formula & space group & functional & result \\
\hline
La5IrPb3 & P63/mcm & PBE & volume of the unit cell (Z = 2) 594.2 Å³; volume per atom 33.01 Å³ \\
MgCm2IrO6 & P21/c & r2SCAN & volume of the conventional unit cell (20 atoms) 240.2 Å³ \\
Ga5As2Sb3 & R3m & PBE & unit-cell volume (hexagonal axes) 824.9 Å³; number of formula units Z 3 \\
L12 Ni3Ge & - & PBEsol & volume of the conventional unit cell 43.83 Å³; number of formula units Z 1 \\
Hf4CoCuAs2 & Pm & r2SCAN & unit cell volume 138.0 Å³; number of formula units Z 1; volume per atom 17.25 Å³ \\
GeRuSi & Pnma & r2SCAN & volume of the conventional unit cell (12 atoms) 177.0 Å³ \\
CrRh2 & Pnma & PBEsol & volume of the conventional unit cell 152.9 Å³; number of formula units Z 4; volume per atom 12.74 Å³ \\
Ge4As3P5 & Cm & r2SCAN+rVV10 & cell volume 563.0 Å³; number of atoms in the cell 24; volume per atom 23.46 Å³ \\
OsGaAl2 & P42/mnm & r2SCAN & cell volume 282.9 Å³; number of formula units Z 4; volume per atom 17.68 Å³ \\
SrPb3 & Pm-3m & SevenNet-0 (machine-learned potential) & cell volume V (Z = 1) 128.1 Å³ \\
Ta2NbW5 & Pmm2 & HSE06 & volume of the conventional unit cell (Z = 1) 134.4 Å³ \\
BiAlTeO6 & Pna21 & HSE06 & unit cell volume 419.4 Å³; number of formula units Z 4; volume per atom 11.65 Å³ \\
Cd3BeS4 & P-43m & r2SCAN & unit cell volume (8 atoms) 177.0 Å³ \\
NbMoN2 & P63/mmc & r2SCAN & conventional cell volume (Z = 2) 83.53 Å³ \\
K2GaAlO4 & Pbca & r2SCAN & volume of the unit cell (64 atoms) 940.8 Å³; volume per atom 14.70 Å³ \\
AuInAt4 & I-4 & PBEsol & cell volume (Z = 2) 497.5 Å³ \\
BAl2P2As & P3m1 & PET-MAD-S 1.6 (machine-learned potential) & cell volume V 109.9 Å³; number of formula units Z 1; volume per atom 18.32 Å³ \\
Tl3TcF7 & Cm & r2SCAN+rVV10 & cell volume V (Z = 2) 414.0 Å³; volume per atom 18.82 Å³ \\
Na4Ag2Se3 & Imm2 & HSE06 & unit cell volume 481.9 Å³; number of atoms in the cell 18 \\
Ti3VNi2Al6 & P2/m & PBEsol & volume of the unit cell (12 atoms) 169.8 Å³ \\
LaPd5 & F-43m & SevenNet-0 (machine-learned potential) & unit cell volume (24 atoms) 441.9 Å³ \\
Ce2Sn3As5 & R-3m & r2SCAN & cell volume (hexagonal axes) 1542 Å³; number of formula units Z 6 \\
Cs4HgCdAsP & R3m & r2SCAN & unit cell volume (hexagonal axes) 1006 Å³; number of formula units Z 3 \\
uranium trisilicide & Pm-3m & PBEsol & volume of the unit cell 63.28 Å³; number of formula units Z 1 \\